{"compound": "Tl2UO2(TeO3)2", "space_group": "P21/c", "method": "r2SCAN+rVV10 shifted to the HSE06 gap", "RI at 589 nm (5° from the c axis)": 2.14, "refractive index n along [010] at λ = 589 nm": 2.17, "RI at 589 nm (almost normal to the bc plane)": 2.21}
{"compound": "SrZnSe₂", "space_group": "P4̄m2", "method": "r2SCAN+rVV10", "ΔE_f [eV atom⁻¹]": -1.28}
{"compound": "ordered Mg₀.₅Zn₀.₅Se", "space_group": "R3m", "method": "r2SCAN+rVV10", "energy offset between the first and second valence bands [eV]": 0.00}
{"compound": "In₃AlP₃Sb", "space_group": "R3m", "system": "fixed In₃AlAs₃Sb cell", "method": "DFT-PBEsol", "frequency of the lowest Γ-point optical mode (negative values denote imaginary frequencies) [cm^-1]": 36.14}
{"compound": "MgBeO2", "space_group": "Pna21", "system": "Li on Be's site", "method": "r2SCAN with HSE06 band edges", "remark": "further charges may be stable", "number of singly occupied orbitals in the 0 charge state": 1, "number of singly occupied orbitals in the -1 charge state": 0.00}
{"compound": "Ni₃RhPt₂", "space_group": "P4/mmm", "method": "DFT-r2SCAN", "Ni 3d PDOS at E_F (states/eV/Ni atom)": 1.08, "Rh 4d PDOS at E_F (states/eV/Rh atom)": 0.81, "Pt 5d PDOS at E_F (states/eV/Pt atom)": 0.51}
{"compound": "melt-quenched amorphous hafnium lanthanum aluminum silicon oxide (Hf₀.₃₃La₀.₃Al₀.₂₉Si₀.₀₈O₁.₇₀₅)", "method": "r2SCAN+rVV10", "remark": "a learned potential made the glass", "density [g cm⁻³]": 6.240, "Young's modulus [GPa]": 106.349, "average cation coordination number": 5.758, "average distance between bonded atoms [Å]": 2.166, "energy of formation ΔE_f [eV atom⁻¹]": -3.553}
{"compound": "Ca₂CoNi₃", "space_group": "C2/m", "method": "DFT-r2SCAN", "density of electronic states g(E) within roughly 0.4 eV on either side of the Fermi level [states/eV per atom]": 0.726, "VRH shear modulus G [GPa]": 38.59, "Young's modulus (Voigt–Reuss–Hill average) [GPa]": 101.6, "ω_max(Γ) of the simulation cell [cm^-1]": 262.0, "maximum site-projected spin moment [Bohr magnetons]": 1.782, "VRH Poisson's ratio": 0.316}
{"compound": "Th₂AlH₄", "space_group": "I4/mcm", "system": "free holes", "method": "r2SCAN with spin–orbit coupling", "remark": "The undoped crystal's own electrons and holes change the coefficient by 10 μV/K or more up to 10²¹ per cm³ at 300 K, up to 10²¹ at 600 K and up to 10²¹ at 900 K, and the second set's often at heavier doping and lower temperature too. Those values hang on the overlap, and on giving electrons and holes the same relaxation time. r2SCAN can close a real gap. HSE06 gives these bands no gap", "maximum PF/τ at room temperature [×10¹⁰ W/(m K² s)]": 0.31, "maximum PF/τ at 600 K [×10¹⁰ W/(m K² s)]": 0.66, "maximum PF/τ at 900 K [×10¹⁰ W/(m K² s)]": 0.34}
{"compound": "Cs₆PbCl₈", "space_group": "R3̄", "method": "r2SCAN+rVV10", "average Bader volume of Cs [Å³]": 37.4, "average Bader volume of Pb [Å³]": 23.9, "average Bader volume of Cl [Å³]": 35.8}
{"compound": "In₃NpF₇", "space_group": "Cm", "method": "DFT-r2SCAN", "energy above the ground-state hull [meV per atom]": 128, "atomization energy per atom [eV atom⁻¹]": 4.38, "density [g cm⁻³]": 5.19, "formation energy E_f calculated with spin–orbit coupling (SOC) [eV atom⁻¹]": -2.763}
{"compound": "Ga4TeSeS2", "space_group": "P3m1", "system": "2 + 2 superlattice", "method": "optPBE-vdW", "remark": "doubtful: it includes the strain energy of another functional's geometry", "ΔE_f [eV atom⁻¹]": -0.55}
{"compound": "Ba₅Mg", "space_group": "Cmmm", "method": "DFT-r2SCAN", "ΔE_f [eV atom⁻¹]": 0.04}
{"compound": "zinc-blende AgBr", "measured": "AgBr (NaCl structure, Fm-3m): band gap 2.6 eV (298 K)", "method": "DFT-HSE06", "calculated bandgap [eV]": 2.46}
{"compound": "melt-quenched amorphous SiMgON (27.6 at.% Si, 12.4 at.% Mg, 45 at.% O and 15 at.% N)", "method": "r2SCAN+rVV10", "remark": "a learned potential made the glass", "amorphous limit of thermal conductivity (Cahill–Pohl) at room temperature [W/(m K)]": 1.3, "Cahill–Pohl κ_min(T → ∞) [W/(m K)]": 1.7, "speed of sound (longitudinal) [km/s]": 7.36, "shear sound velocity [km/s]": 4.21}
{"compound": "(NH₄)₂ThW₆(S₂)₆(S₆)S₂Br₈Cl₆ (001) surface", "space_group": "P1̄", "method": "r2SCAN+rVV10", "depth of the conduction band minimum below the vacuum level in semilocal DFT [eV]": 2.59, "surface semilocal ionization energy [eV]": 4.92}